Computed values

Task: estimate the DFT (r2SCAN) result for Tl2Te3O7 in P-1, triclinic.
Answer: largest phonon frequency in the Brillouin zone 777 cm^-1, highest longitudinal-optic mode frequency at the Brillouin zone centre 776 cm^-1, average phonon frequency ⟨ω⟩ 277 cm^-1, ΘD from the first moment of the phonon DOS 532 K, largest phonon band gap 78 cm^-1 and E_ZPE 51.6 meV per atom